Computed values

Formula; Symmetry; Case; Functional; Remark; Result; observed
Ca(OH)I·4H2O; P-1, #2; -; r2SCAN+rVV10; -; "I NQCC (absolute value) 133 MHz; highest NQR transition frequency for I 35.9 MHz"; -
PtC10N2H8Cl4; P-1, #2; -; DFT-HSE06; -; calculated bandgap 3.66 eV; -
PbGeTeSe; R3m, #160; -; r2SCAN+rVV10; -; "ρ 7.10 g/cm^3; formation energy ΔEcp relative to the most competing phases 55 meV atom⁻¹; cohesion energy 3.39 eV per atom"; -
Pm2O3; P-3m1; -; DFT-r2SCAN; -; "avg. on-site spring constant k of Pm 236 N/m; avg. on-site spring constant k of O 151 N/m"; -
V3S4; P63/m; at 300 K; DFT-r2SCAN; -; "cubic anharmonic force as a percentage of the harmonic force at classical thermal displacements 17; 100 × τ_4ph⁻¹/τ_total⁻¹ for heat-carrying modes 9; percentage of κ_lat carried by phonon coherences 3"; -
RbBa2SbO5; Immm, #71; 121Sb Mössbauer spectrum; DFT-r2SCAN; -; "Sb Mössbauer isomer shift with respect to InSb 7.36 mm/s; electric quadrupole interaction parameter eQV_zz for antimony -7.66 mm/s; electric field gradient Vzz at Sb 17.5 ×10²¹ V/m²; EFG asymmetry (Sb) 0.29"; -
beta-Ga2O3; C2/m, #12; pair made of S on the O site and Sn on the Ga site; DFT-r2SCAN; -; "metastable transition level ε(3+/2+) measured from the VBM 0.59 eV; metastable transition level ε(2+/+) measured from the VBM -0.10 eV"; -
K2Fe2CrSe4; C2/m, #12; -; DFT-r2SCAN; -; "shortest Fe–Se distance 2.45 Å; shortest Cr–Se distance 2.60 Å; shortest K–Se distance 3.25 Å"; -
K2Pd3Se4; Fddd, #70; -; r2SCAN+rVV10; -; "electric field gradient Vzz at K -0.88 ×10²¹ V/m²; EFG asymmetry (K) 0.87; K NQCC (absolute value) 1.28 MHz; highest NQR transition frequency for K 0.715 MHz; electric field gradient Vzz at Se -3.20 ×10²¹ V/m²; EFG asymmetry (Se) 0.87"; -
Cs3PrTb2S6; C2/m, #12; -; r2SCAN+rVV10; -; "number of electrons in occupied 5p states per Cs atom 6.0; occupied Cs 5p band centre relative to the VBM -7.89 eV; number of electrons in occupied 5d states per Pr atom 1.8; number of electrons in occupied 5d states per Tb atom 1.8; number of electrons in occupied 3p states per S atom 4.9; occupied S 3p band centre relative to the VBM -1.28 eV"; -
TiS3; Cmcm, #63; -; r2SCAN+rVV10; -; calculated bandgap 0.40 eV; TiS3 (P21/m): band gap 1.3 eV
AgCdInSe3; Cm, #8; -; DFT-HSE06; -; "calculated smallest valence-to-conduction band separation at the same k-point 0.74 eV; calculated band gap in the presence of spin-orbit coupling 0.70 eV; ρ 5.54 g/cm^3; formation energy ΔEcp relative to the most competing phases 14 meV atom⁻¹"; -
KNaTe; Pnma; Na on K's site; r2SCAN+rVV10 with HSE06 band edges; -; "no-phonon line energy for electron trapping by the defect in charge state +1 2.72 eV; Franck–Condon shift for electron capture at charge +1 0.40 eV; average phonon energy for electron capture in charge state +1 17 meV; lower bound on the Huang–Rhys factor S for electron capture in charge state +1 23.6; classical activation energy for non-radiative electron capture by a centre of charge +1 3.38 eV; peak emission energy Eem for electron capture at charge +1 (if radiative) 2.32 eV"; -
SrScPt; P4/nmm, #129; -; DFT-r2SCAN; -; "real part of the dielectric function at 633 nm -5.9; Im(ε) at 633 nm 14"; -
Sr2RuCuN; P4/mmm, #123; -; DFT-r2SCAN; -; "orbital-resolved DOS at EF for Sr 4d (eV⁻¹ per Sr atom) 0.34; orbital-resolved DOS at EF for Ru 4d (eV⁻¹ per Ru atom) 0.58; orbital-resolved DOS at EF for Cu 3d (eV⁻¹ per Cu atom) 0.031; orbital-resolved DOS at EF for N 2p (eV⁻¹ per N atom) 0.17"; -
La4MnOSe6; P63mc; neutral Mn vacancy, Mn-rich; DFT-r2SCAN; -; "formation energy of the unrelaxed defect 3.09 eV; Δμ_tot 5 Bohr magnetons"; -
La5CuPb3; P6_3/mcm, #193; -; DFT-r2SCAN; -; atomic volume 32.3 A^3/atom; -
C14H12FeN2O6; C2/c, #15; -; r2SCAN+rVV10; -; "average Bader charge of N -1.33 e; average Bader charge of H 0.09 e; average Bader charge of Fe 1.57 e; average Bader charge of C 0.53 e; average Bader charge of O -1.24 e"; -
LaCuSnSe3; Pnma, #62; -; DFT-r2SCAN; -; atomic volume 25.1 A^3/atom; -
K2NiF4-type Ca2SiO4; -; -; DFT-r2SCAN; -; formation energy per atom -3.17 eV per atom; Ca2SiO4 (β, P21/c): formation enthalpy -538 kcal/mol (single crystal, 298 K)
LaPbSbO6; P312, #149; (11-20) biaxial strain, ε = -1%; DFT-PBEsol; -; "wavenumber of the lowest-lying optical phonon at the Brillouin zone centre (negative if imaginary) 85.66 cm^-1; relative permittivity εr (electronic contribution, averaged over directions) 4.521; long-wavelength refractive index n∞ averaged over polarisation directions 2.126"; -
RbZn2(HPO4)(PO4); P-1; V on Zn's site, site 2i at 0.31 0.39 0.89; r2SCAN with HSE06 band edges; -; "E_ZPL (hole capture, initial charge 0) 3.98 eV; Franck–Condon shift for hole capture at charge 0 1.48 eV; average phonon energy ⟨ħω⟩ for hole trapping at a defect of charge 0 86 meV; lower bound on the Huang–Rhys factor S for hole capture in charge state 0 17.2; crossing-point barrier for nonradiative multiphonon hole capture by the center in charge state 0 1.05 eV; Eem (radiative h⁺ capture, initial charge 0) 2.50 eV"; -
cubic Y2O3; -; pair made of Hf on the Y site and Hf on the Y site; DFT-HSE06; shallow levels aren't counted; "highest charge state in which the defect is stable 2 e; lowest stable charge state -1 e"; -
MgIr2Zn; C2/m, #12; -; DFT-r2SCAN; -; "second-order elastic constant C44 118 GPa; second-order elastic constant C55 82.3 GPa; second-order elastic constant C66 52.9 GPa; second-order elastic constant C15 23.0 GPa; second-order elastic constant C25 42.8 GPa; second-order elastic constant C35 -42.4 GPa"; -
CaZn2Ag2; I4/mmm; -; DFT-r2SCAN; -; "ρ 6.421 g/cm^3; mean distance to the closest neighbouring atom 2.679 Å; lattice parameter a 4.227 Å; length of lattice vector c 11.19 Å; Zn-site bond length averaged over the 9 nearest neighbours 2.879 Å"; -
Li2TlBi3S6; C2/m, #12; -; r2SCAN shifted to the HSE06 gap; -; "long-wavelength refractive index 3.21; electronic contribution to the dielectric constant 10.3; refractive index at 589 nm 3.79; Δn (long-wavelength limit) 0.283; birefringence Δn at 589 nm 0.485; threshold energy for direct absorption of 1 per micrometer 1.54 eV"; -
Ta2VMn3(12-32); P-3m1, #164; without spin polarization; DFT-r2SCAN; -; WF 3.87 eV; -
Zn2SnSe4(100); I-42m, #121; outermost layer 2 Se, subsurface Zn2Sn; r2SCAN+rVV10; -; change in distance of the outermost Se atoms from the slab midplane on relaxation 0.06 Å; -
In3AsSe3; Cm, #8; Cl on the Se site, Wyckoff position 2a (0.18, 0, 0.09); r2SCAN+rVV10 with HSE06 band edges; -; "transition level ε(+/0) measured from the VBM 0.89 eV; transition level ε(+/0) measured down from the CBM 0.01 eV"; -
Sc8Ru2Al; Imm2, #44; -; DFT-r2SCAN; -; "imaginary part of the dielectric constant due to interband transitions at 0.5 eV 59; imaginary part of the dielectric constant due to interband transitions at 0.75 eV 42; imaginary part of the dielectric constant due to interband transitions at 1 eV 26; imaginary part of the dielectric constant due to interband transitions at 1.25 eV 23; imaginary part of the dielectric constant due to interband transitions at 1.5 eV 22; imaginary part of the dielectric constant due to interband transitions at 2 eV 21"; -
TiIrPt2; P4/mmm, #123; -; DFT-r2SCAN; -; "imaginary part of the dielectric constant due to interband transitions at 3 eV 34; imaginary part of the dielectric constant due to interband transitions at 5 eV 7.2"; -
NaClF2; P6_3/mmc, #194; -; DFT-r2SCAN; -; Eg (r2SCAN, no SOC) 2.79 eV; -